Computed values

According to r2SCAN+rVV10, Ga2GeSb2Te5 in P-3m1 has a unit cell volume (Z = 2) of 621.0 Å³ and a volume per atom of 31.05 Å³.
According to MACE-MPA-0 (machine-learned potential), W2PtNi in C2/m, #12 has a conventional cell volume (Z = 2) of 117.4 Å³.
According to SevenNet-l3i5 (machine-learned potential), Mn3Co2PtNi2 in Fmm2 (remark: doubtful: it relaxed to a cell whose proportions differ from the given one's by over 8%) has a volume of the unit cell (Z = 4) of 383.6 Å³.
According to r2SCAN+rVV10, 1T-TiTe2 in P-3m1 has a conventional cell volume of 81.93 Å³ and a number of formula units Z of 1.
According to r2SCAN+rVV10, LiPdTe in F-43m, #216 has a volume of the unit cell of 234.5 Å³, a number of atoms in the cell of 12 and a volume per atom of 19.54 Å³.
At the r2SCAN level, Ti4Pt in R-3m, #166 shows a cell volume (hexagonal axes) of 240.9 Å³ and a number of atoms in the cell of 15.
At the PBEsol level, Ba2Br5 in Ibam, #72 shows a unit-cell volume of 876.2 Å³, a number of atoms in the cell of 28 and a volume per atom of 31.29 Å³.
At the PBEsol level, InScO3 in R3c, #161 shows a volume of the conventional unit cell (hexagonal axes) of 366.0 Å³ and a number of atoms in the cell of 30.
According to r2SCAN, CoC4N6 in Pnnm has a unit cell volume (22 atoms) of 313.9 Å³ and a volume per atom of 14.27 Å³.
According to PBE, RbF in Pm-3m has a cell volume of 41.26 Å³, a number of atoms in the cell of 2 and a volume per atom of 20.63 Å³.
According to r2SCAN, Sc20O19 in I4/m has a unit cell volume (78 atoms) of 881.4 Å³.
According to PBE, wurtzite CdTe in P6_3mc, #186 has a unit cell volume (Z = 2) of 145.1 Å³.
At the PBEsol level, PdAgO2 in C2/m shows a unit cell volume (Z = 4) of 214.5 Å³.
At the PBEsol level, Ti2NbMoCo4Al4 in Cm, #8 shows a unit cell volume of 319.8 Å³ and a number of formula units Z of 2.
According to r2SCAN+U+rVV10, MnPdCl6 in R-3, #148 has a unit cell volume (hexagonal axes, 24 atoms) of 515.8 Å³.
At the r2SCAN level, Au9In2Sn in P-3m1, #164 shows a conventional cell volume of 223.7 Å³ and a number of formula units Z of 1.
According to PBEsol, Ta2Si in I4/mcm has a conventional cell volume (Z = 4) of 190.4 Å³ and a volume per atom of 15.86 Å³.
According to SevenNet-l3i5 (machine-learned potential), SnPbSeTe in P4/mmm has a cell volume V (4 atoms) of 127.0 Å³.
According to PBE+D3(BJ), In2TeSe in R3m, #160 has a cell volume V (hexagonal axes) of 771.2 Å³ and a number of formula units Z of 6.
According to r2SCAN, PaCF in R-3m, #166 has a unit cell volume (hexagonal axes, Z = 6) of 265.3 Å³.
At the MS0 level, Fr2Rb6Te3Se in Fmm2 shows a unit cell volume of 2539 Å³ and a number of formula units Z of 4.
At the PET-OMat-S (machine-learned potential) level, Nb2Rh3 in I4/mmm shows a conventional cell volume of 160.8 Å³ and a number of formula units Z of 2.
At the WC level, bcc Si in Im-3m, #229 shows a unit-cell volume of 28.77 Å³, a number of atoms in the cell of 2 and a volume per atom of 14.39 Å³.
At the MACE-MPA-0 (machine-learned potential) level, TaMo2C2 in C2/m, #12 shows a unit cell volume of 118.7 Å³ and a number of atoms in the cell of 10.